Crystal; Space group; Method; Result
TcRh2; Cmcm, No. 63; r2SCAN meta-GGA; "R(58.4 nm) from TDDFT 28.5 %; R(30.4 nm) from TDDFT 0.98 %; TDDFT absorption depth at 58.4 nm 3.8 nm; TDDFT absorption depth at 30.4 nm 13.9 nm"
RuOsBeO; P3m1; r2SCAN meta-GGA; "R(58.4 nm) from TDDFT 33.4 %; R(30.4 nm) from TDDFT 1.28 %; TDDFT absorption depth at 58.4 nm 3.9 nm; TDDFT absorption depth at 30.4 nm 20.3 nm"
RbAlS2; C2/c, No. 15; DFT-LDA; "R(58.4 nm) from TDDFT 4.5 %; R(30.4 nm) from TDDFT 0.29 %; TDDFT absorption depth at 58.4 nm 15.0 nm; TDDFT absorption depth at 30.4 nm 103.0 nm; ratio of the absorption depth at 30.4 nm to that at 58.4 nm 6.9"
Tc2Ir7C; P3m1, No. 156; r2SCAN meta-GGA; "R(58.4 nm) from TDDFT 32.2 %; R(30.4 nm) from TDDFT 1.79 %; TDDFT absorption depth at 58.4 nm 3.7 nm; TDDFT absorption depth at 30.4 nm 15.0 nm"